Calculated properties

Compound & Space group & Method & Remark & Total spin moment [μB per formula unit] \\
\hline
monoclinic Fe3CoPt4 & C2/m, no. 12 & optPBE-vdW & another spin order may be lower & 11.79 \\